{"formula": "C19H20INO3", "sg": "P1, #1", "xc": "r²SCAN+rVV10", "bulk/shear modulus ratio": 2.44, "longitudinal sound velocity [km s⁻¹]": 3.48, "S-wave velocity VS [km s⁻¹]": 1.79, "average elastic wave velocity vm [km s⁻¹]": 2.01, "Debye characteristic temperature [K]": 280, "minimum lattice thermal conductivity κ_min [W m-1 K-1]": 0.86}
{"formula": "LaPdZn2", "sg": "Cmcm", "xc": "r²SCAN", "remark": "metallic, and in good metals electrons carry most of the heat", "bulk/shear modulus ratio": 3.89, "longitudinal sound velocity [km s⁻¹]": 3.62, "S-wave velocity VS [km s⁻¹]": 1.58, "average elastic wave velocity vm [km s⁻¹]": 1.79, "Debye characteristic temperature [K]": 197, "minimum lattice thermal conductivity κ_min [W m-1 K-1]": 0.51}
{"formula": "MgCu4Zn2", "sg": "I4/mmm", "xc": "r²SCAN", "remark": "metallic, and in good metals electrons carry most of the heat", "bulk/shear modulus ratio": 3.31, "longitudinal sound velocity [km s⁻¹]": 4.69, "S-wave velocity VS [km s⁻¹]": 2.18, "average elastic wave velocity vm [km s⁻¹]": 2.45, "Debye characteristic temperature [K]": 307, "minimum lattice thermal conductivity κ_min [W m-1 K-1]": 0.89}
{"formula": "Zr2TiGa2", "sg": "P4/mbm, #127", "xc": "r²SCAN", "remark": "metallic, and in good metals electrons carry most of the heat", "bulk/shear modulus ratio": 1.51, "longitudinal sound velocity [km s⁻¹]": 5.89, "S-wave velocity VS [km s⁻¹]": 3.49, "average elastic wave velocity vm [km s⁻¹]": 3.87, "Debye characteristic temperature [K]": 431, "minimum lattice thermal conductivity κ_min [W m-1 K-1]": 1.0}